DFT results

According to PET-OMat-S (machine-learned potential), GePtRuSi (No. 4) has a conventional cell volume (8 atoms) of 115.0 Å³.

According to DFT (r2SCAN), Co7Zn (No. 187) has a cell volume V of 87.52 Å³ and a number of atoms in the cell of 8.

At the DFT (r2SCAN) level, pyrochlore O7Ru2Tl2 shows a unit cell volume of 1067 Å³, a number of formula units Z of 8 and a volume per atom of 12.12 Å³.

According to DFT-PBEsol, Y5ScIr3Pd3 (Imm2) has a cell volume V (24 atoms) of 466.6 Å³ and a volume per atom of 19.44 Å³.

According to DFT (r2SCAN), O2SeU2 (No. 164) has a unit cell volume of 94.20 Å³ and a number of atoms in the cell of 5.

At the DFT-PBEsol level, CuInO8W2 (No. 3) shows a conventional cell volume of 137.9 Å³ and a number of atoms in the cell of 12.

According to MACE-MPA-0 (machine-learned potential), ordered Zn0.5Cd0.5S0.25Te0.75 (No. 5) has a cell volume (16 atoms) of 483.5 Å³.

At the DFT (r2SCAN) level, ordered NaGa0.5Al0.5S2 (No. 121) shows a conventional cell volume of 319.5 Å³, a number of atoms in the cell of 16 and a volume per atom of 19.97 Å³.

According to r2SCAN+rVV10, C13H13BrO4S (P-1) has a unit-cell volume (64 atoms) of 654.7 Å³.

At the DFT (r2SCAN) level, Ni4Si3 (Pmc21) shows a unit cell volume of 319.5 Å³, a number of formula units Z of 4 and a volume per atom of 11.41 Å³.

According to DFT (r2SCAN), ordered Ba0.5Sr0.5AuP (No. 164) has a volume of the conventional unit cell of 146.5 Å³ and a number of atoms in the cell of 6.

According to DFT-PBE, CaCu5-type LaNi5 (No. 191) has a unit cell volume of 86.22 Å³ and a number of formula units Z of 1.

According to DFT-PBE, Pb3S2Se4Zn3 (No. 99) has a conventional cell volume (Z = 1) of 300.5 Å³ and a volume per atom of 25.04 Å³.

At the DFT-PBEsol level, Cd2Pb2SSe3 (P3m1) shows a unit cell volume of 250.2 Å³ and a number of atoms in the cell of 8.

At the DFT (r2SCAN) level, Mg3Sc2Tl3 (No. 47) shows a unit-cell volume of 180.0 Å³, a number of atoms in the cell of 8 and a volume per atom of 22.50 Å³.

According to DFT-PBEsol, Ag5HgScZr (No. 38) has a unit cell volume (Z = 2) of 293.3 Å³ and a volume per atom of 18.33 Å³.